First-principles data

Formula; Symmetry; System; Method; Remark; Result
Ge5SnS4Se2; P-3m1; -; r²SCAN; without LO-TO splitting; ω_max(Γ) 245 cm⁻¹
Ag2HgSiO4; Fmm2; -; HSE; -; total magnetic moment per atom 0.00 μ_B/atom
Li4CoCr3O8; P2/m; -; r2SCAN+U; -; "Co 3d electron count per atom (filled states) 7.2; cobalt 3d band centre (filled states only, valence band top at zero) -2.64 eV; Cr 3d electron count per atom (filled states) 4.1; chromium 3d band centre (filled states only, valence band top at zero) -2.26 eV; O 2p electron count per atom (filled states) 5.1; oxygen 2p band centre (filled states only, valence band top at zero) -3.61 eV"
trigonal RbK5P2; P3m1; substitutional germanium impurity at the phosphorus site (next to 8 K and 3 Rb), 1 out of 6; mTASK; -; "net spin magnetization integrated over the cell 1 Bohr magnetons; highest spin magnetic moment among all atomic sites 0.291 Bohr magnetons"
monoclinic Li2HfO3; C2/c; -; r²SCAN; -; "electron DOS mass mde 0.86 m₀; effective density of states at the conduction band edge at 300 K 2e+19 cm⁻³; energy of the next conduction band above the lowest one 1.23 eV; hole effective mass 2.1 m₀; mh* (DOS) 2.1 m₀; VB effective density of states at 300 K 7.8e+19 cm⁻³"
BaZnOTe; P3m1; -; r2SCAN+rVV10; -; valence-band separation Ev1 − Ev2 0.00 eV
monoclinic BaCaCoO4; P21/m; -; r2SCAN+U shifted to the HSE06 gap; -; "static index of refraction (electronic only) 1.97; ion-clamped dielectric constant 3.89; n at 589 nm 2.06; optical birefringence (λ → ∞) 0.097; birefringence at 589 nm 0.114; Abbe no. 14"
orthorhombic La3MgNi3; Cmcm; -; r²SCAN; -; V/N 22.2 Å^3/atom